tetragonal ZnHfN2 (space group I-42d)
functional: MACE-MPA-0+D3(BJ) (machine-learned potential)
unit cell volume: 213.2 Å³
number of formula units Z: 4

hexagonal TiWCo6 (space group P-6m2)
functional: PBE
unit cell volume (8 atoms): 92.19 Å³